First-principles data

Within HSE06, CaCuSeF (P4/nmm) is found to have a computed least direct gap of 2.52 eV.